r²SCAN+rVV10 gives C₁₀H₉BrO₂ in P-1 a minimum H–O interatomic distance of 1.01 Å, a minimum C–H interatomic distance of 1.08 Å, a minimum C–O interatomic distance of 1.25 Å, a closest C–C contact distance of 1.36 Å and a minimum C–Br interatomic distance of 1.90 Å. DFT (PBEsol) predicts that TiMo2TaSi4 in Pmm2 (+3% uniaxial strain along [010]) has a mean density of states in a window of roughly ±0.2 eV centred on E_F of 0.438 states/eV per atom, a strain energy E_s of 10.82 meV/atom and a uniaxial stress σ (positive in tension) of 8.077 GPa. r2SCAN meta-GGA predicts that CeMnAsO in P4/nmm (at a temperature of 300 K) has a lattice thermal conductivity (k_L) of 8.3 W/m·K, a lattice thermal conductivity κ_pure of isotopically pure material of 8.3 W/m·K, a lattice thermal conductivity at a crystallite size of 100 nm of 5.3 W/m·K, a lattice thermal diffusivity α_L of 4.1 mm²/s, a C_V per unit volume of 2.04 MJ/(m³ K) and a heat-capacity-weighted anharmonic linewidth (% of frequency) of 1.5. r²SCAN+U gives Sr10FeRu4O20 in I4/m an EFG V_zz (Fe) of -3.26 ×10²¹ V/m², a Fe quadrupolar asymmetry parameter η_Q of 0.00, an EFG V_zz (Ru) of 3.86 ×10²¹ V/m², a Ru quadrupolar asymmetry parameter η_Q of 0.59, an abs(C_Q) for Ru of 42.9 MHz and a highest-frequency Ru NQR line of 12.1 MHz.